First-principles data

Within DD-RSH-CAM, NaNdMo<sub>2</sub>O<sub>8</sub> (I-4) (remark: 4f levels left out) is found to have a computed excess of the least direct gap over the band gap by DD-RSH-CAM of 0.06 eV.